[vdW-DF3-opt2] mercury cadmium telluride (HgCdTe2) [#160]: total magnetization = 0.00 μB per formula unit
[r²SCAN+rVV10] LiAsTe2 [#166]: total magnetization = 0.00 μB per formula unit
[HSE06 hybrid DFT] MgMnAu2 [Fm-3m]: total magnetization = 4.45 μB per formula unit
[r²SCAN+rVV10] Sr-Bi compound Sr5Bi3 [#193]: total magnetization = 1.0 μB per formula unit
[WC] Co2FeSi [Fm-3m]: total magnetization = 5.25 μB per formula unit
[r²SCAN+rVV10] gold tantalum tungsten telluride (AuTaWTe5) [#11]: total magnetization = 0.00 μB per formula unit
[r2SCAN meta-GGA] Ba-La-Ag compound Ba2LaAg2 [#148]: total magnetization = 0.27 μB per formula unit
[r²SCAN+U] Fe2TiO5 [C2/c]: total magnetization = 0.00 μB per formula unit
[r²SCAN+rVV10] bismuth indium selenide (BiInSe2) [#5]: total magnetization = 0.00 μB per formula unit
[revTPSS] niobium vanadium oxide (Nb3VO8) [#65] (remark: other calculations of this phase find no net moment): total magnetization = 3.37 μB per formula unit
[DFT (PBEsol)] ErLa2O4Cl [#123] (remark: not the ground state; doubtful: a reported test of magnetic order or of stability may not show what is said of it): total magnetization = 3.00 μB per formula unit
[r2SCAN meta-GGA] Ag3Fe2VO6 [C2/m]: total magnetization = 0.00 μB per formula unit
[r²SCAN+rVV10] manganese tantalum sulfide (Mn3Ta8S16) [#53] (remark: the magnetic order is undecided): total magnetization = 13.52 μB per formula unit
[PBEsol+SOC] Mn-Co-Al compound MnCo4Al5 [#123] (remark: other calculations of this phase find no net moment): total magnetization = 1.75 μB per formula unit
[r2SCAN meta-GGA] Sc-Hg-Tl compound Sc2HgTl [#225]: total magnetization = 0.87 μB per formula unit
[r²SCAN+rVV10] lanthanum aluminum oxide (La4Al2O9) [#14]: total magnetization = 0.00 μB per formula unit